[r²SCAN] BaYb2Si3O10 in P21/m: ΔE to next VB (same spin) = 0.01 eV
[r2SCAN+U] orthorhombic dilithium iron tetrachloride (Li2FeCl4) in Cmmm, No. 65: ΔE to next VB (same spin) = 0.57 eV
[r²SCAN] RuOF2 in P21/c: ΔE to next VB (same spin) = 0.00 eV
[r2SCAN+U+rVV10] tetragonal RbLiMnI4 in I-4, No. 82: ΔE to next VB (same spin) = 0.42 eV
[r²SCAN] monoclinic Na2Ca2IrO6 in C2/m, No. 12: ΔE to next VB (same spin) = 0.00 eV
[r2SCAN+rVV10] orthorhombic NaCuUTe3 in Cmcm, No. 63: ΔE to next VB (same spin) = 0.04 eV
[r²SCAN] monoclinic KPuO4 in C2/c, No. 15: ΔE to next VB (same spin) = 0.01 eV
[r2SCAN+U] trigonal NiTh(PO4)2 in P-3m1, No. 164: ΔE to next VB (same spin) = 0.01 eV
[r2SCAN+U] trigonal Sr3Ti2VO8 in P-3m1, No. 164: ΔE to next VB (same spin) = 0.04 eV
[r²SCAN] Mn2IrS4 in P4122: ΔE to next VB (same spin) = 0.00 eV
[r2SCAN+U] Gd2Ni2O5 in P4/mmm: ΔE to next VB (same spin) = 0.01 eV
[r2SCAN+U] GeV(BO3)2 in R-3: ΔE to next VB (same spin) = 0.17 eV
[r2SCAN+U+rVV10] monoclinic MgFe2I8 in C2/m, No. 12: ΔE to next VB (same spin) = 0.00 eV
[r²SCAN] orthorhombic RbBa2RuO5 in Immm, No. 71: ΔE to next VB (same spin) = 0.00 eV
[r²SCAN] monoclinic K2ZnNp3O12 in C2/m, No. 12: ΔE to next VB (same spin) = 0.55 eV, energy separation between the spin-up and spin-down valence-band maxima = 0.46 eV
[r²SCAN] K3PuV2O8 in P-3m1: ΔE to next VB (same spin) = 0.05 eV